1. SnHgCs2S4 in I-42m, #121: r2SCAN+rVV10 formation energy -0.9 eV/atom
2. ZnBeS2 in P3m1, #156: GGA-PBEsol bulk modulus 85 GPa
3. Cs2SrI6 in P4/mnc: GGA-PBE formation energy -1.1 eV/atom
4. AlGaCu2Se4 in P-42c, #112: r²SCAN density 5.16 g/cm³, energy above competing phases 7 meV/atom, cohesive energy 3.70 eV/atom
5. Ba3TbHg3Tl in P4mm: a learned potential, at 300 K with vibrations, on a structure that the potential relaxed and DFT didn't volume at 300 K with vibrations by a learned potential 32.44 Å³ per atom
6. Ce2OBr in I-4m2, #119: r2SCAN+rVV10 largest atomic moment 1.07 μB, magnetisation 0.00 T, lead of parallel spins over the best other order -14 meV per magnetic atom
7. CuCNO in Cmcm, #63: r²SCAN electronic permittivity 4.86
8. Mg2AlSbTe2 in Imm2, wavelength: 2090: at 2090 nm, r2SCAN carried to HSE06's gap by Miller's rule largest phase-matched effective d at 2090 nm 14.04 pm/V, phase-matched d²/n³ at 2090 nm 12.181 pm²/V², powder's d at 2090 nm 19.95 pm/V, largest d for like polarisations at 2090 nm 29.14 pm/V
9. antifluorite dirhodium phosphide: r2SCAN+rVV10 net magnetic moment 0.0 μB/atom
10. ZnCd2MgS4 in P3m1, #156: GGA-PBEsol hole mass (harmonic mean over directions) 0.431 m_e, shear modulus (Hill average) 19.50 GPa, Young's modulus (Hill average) 53.06 GPa, elastic constant C11 88.92 GPa, elastic constant C12 51.48 GPa
11. AlFe4V2Si in R-3m, #166, nonmagnetic calculation: r²SCAN bulk modulus 255 GPa
12. rock-salt strontium oxide, ε_biax = +1% in the (111) plane, all other strains zero: GLLB-SC mean electron effective mass 0.58 m_e; vs experimental value: unstrained SrO (Fm-3m): electron mass 0.77 m_e (polaron, Hall mobility)
13. copper(I) oxide in Pn-3m, #224, P on the O site, 1 out of 8: r2SCAN+D3(BJ) (remark: doubtful) net spin moment of the cell 0.971 μB
14. NbTaY2O8 in P-1, #2: HSE06@PBE calculated band gap 4.4 eV
15. In2Eu3C2 in I4/mmm, #139: r²SCAN formation energy -0.3 eV/atom
16. 975 °C-grown diamond (C) B-doped to 10^19 cm⁻³: r2SCAN log10 of the holes per cm³ 17.80, log10 of the solubility per cm³ 18.96, supersaturation 0.0157 eV